DFT results

Formula & Space group & Functional & Result \\
\hline
Ba3SrZn2W2O12 & R3m & r2SCAN & elastic constant (C11) 247 GPa; elastic constant (C12) 102 GPa; elastic constant (C13) 86.1 GPa; elastic constant (C33) 262 GPa; elastic constant (C44) 56.0 GPa; elastic constant (C14) -22.0 GPa \\
C16H16N2O4 & P-1 & r²SCAN+rVV10 & elastic constant (C44) 6.7 GPa; elastic constant (C55) 7.9 GPa; elastic constant (C66) 10.9 GPa; elastic constant (C14) -2.3 GPa; elastic constant (C15) 0.3 GPa; elastic constant (C16) -4.8 GPa \\
Ca2CrN3 (calcium chromium nitride) & C2/c & r2SCAN & elastic constant (C46) -7.1 GPa \\
intermetallic Ca4Au3Sn & Pmm2 & r2SCAN & elastic constant (C44) 21.8 GPa; elastic constant (C55) 12.9 GPa; elastic constant (C66) 33.8 GPa \\
Fe5O12Si3 & Cc & r²SCAN+U and HSE06 & elastic constant (C11) 265 GPa; elastic constant (C12) 113 GPa; elastic constant (C13) 111 GPa; elastic constant (C22) 251 GPa; elastic constant (C23) 128 GPa; elastic constant (C33) 250 GPa \\
Ag2NiGaF8 (silver nickel gallium fluoride) & P2/m & r²SCAN+U & elastic constant (C11) 46.5 GPa; elastic constant (C12) 28.1 GPa; elastic constant (C13) 37.3 GPa; elastic constant (C22) 126 GPa; elastic constant (C23) 29.6 GPa; elastic constant (C33) 50.3 GPa \\